Simulation summary

When niobium palladium sulfide (Nb₂PdS₆) (C2/m) is calculated with HSE06 with spin–orbit coupling, the lowest principal conductivity over scattering time at 300 K without doping is 0.20 ×10¹⁸ per Ω m s, the lowest principal conductivity over scattering time at 600 K without doping is 0.37 ×10¹⁸ per Ω m s and the lowest principal conductivity over scattering time at 900 K without doping is 0.53 ×10¹⁸ per Ω m s.
We ran r²SCAN on yttrium gallium sulfide (Y₂GaS) (Cmcm) and found that its smallest gallium–gallium separation d_min is 2.61 Å and its NN Y–S separation is 2.71 Å.
We ran r²SCAN with HSE06 band edges on Si-site N (NSi) in Ga₂SSi (I4̄2d) and found that its (-1/+1) thermodynamic transition level above the valence band edge is 1.40 eV and its (-1/+1) thermodynamic transition level below the conduction band edge is 0.72 eV.
We ran r²SCAN with HSE06 band edges on a missing As atom (VAs) in AsNbO₅ (P4/n) (remark: further charges may be stable) and found that its zero-phonon energy for hole capture at a centre of charge -1 is 2.67 eV, its dFC (hole capture, initial charge state -1) is 1.52 eV, its peak photon energy emitted if hole capture by the -1 charge state is radiative is 1.15 eV and its FWHM at 300 K of the luminescence from hole capture by a centre of charge -1 is 0.70 eV.
When the XPS O 1s signal of BBaFO₃Zn (P6̄) is calculated with HSE06, the EB referred to the valence-band maximum (VBM) is 527.41 eV.
When strontium gold bismuth antimonide (SrAu₂BiSb) (P2₁/m) is calculated with r²SCAN+rVV10, the elastic modulus c46 is -6.1 GPa.
We ran r²SCAN+rVV10 with HSE06 band edges on a missing S atom (VS) in magnesium mercury sulfide (MgHg₂S₃) (Cmc2₁) (site 8b at 0.16 0.33 0.88, in the growth that favours it most) and found that its midgap formation energy is 1.23 eV.
When intermetallic MgLa₄Zn (P4/mmm) is calculated with r²SCAN, the ρ0 × λ (∥ c) is 22.59 10⁻¹⁶ Ω m².